{"compound": "HgZn3SeTe3", "space_group": "P3m1, trigonal", "system": "substitutional Bi on the Te site (next to 1 Hg and 3 Zn), 1 of 12 replaced", "method": "PET-MAD-S 1.6+D3(BJ) (machine-learned potential)", "substitutional energy [eV]": 1.7}